When post-perovskite PtCaO3(100) surface (PtCaO3 termination above PtCaO3, from the bulk band edges) is calculated with HSE, the surface electron affinity (EA) is 2.00 eV.
When NiZr2Hf (P4/mmm, No. 123) is calculated with GGA-PBEsol, the C13 is 98.57 GPa, the C33 is 159.6 GPa, the C44 is 61.28 GPa, the VRH Poisson's ratio is 0.320, the longitudinal sound speed in the polycrystalline material is 4.540 km/s and the transverse wave speed c_T in a polycrystalline solid is 2.335 km/s.